Simulation summary

formula	space group	system	method	site-averaged isomer shift δ_IS (rel. to InSb) [mm/s]
FrSb2Te4	P-1	121Sb Mössbauer spectrum	r²SCAN+rVV10	-4.85
La2Sb2O7	P1, #1	121Sb Mössbauer spectrum	r²SCAN	1.81
KSm2Sb3Se8	Pnma, #62	121Sb Mössbauer spectrum	r²SCAN+rVV10	-6.49
ZrTi2Pd4Sb4	Pm	121Sb Mössbauer spectrum	r²SCAN	1.66
La2Pd9Sb3	Cmcm	121Sb Mössbauer spectrum	r²SCAN	2.21
BiSb3Se6	P21/m	121Sb Mössbauer spectrum	r²SCAN+rVV10	-6.62
Fr4Sb2S5	Cm, #8	121Sb Mössbauer spectrum	r²SCAN+rVV10	-1.94
Ti5Fe4Sb4	R3m	121Sb Mössbauer spectrum	r²SCAN	2.90
Sr2Ir4ZnSb3	P-4m2	121Sb Mössbauer spectrum	r²SCAN	2.36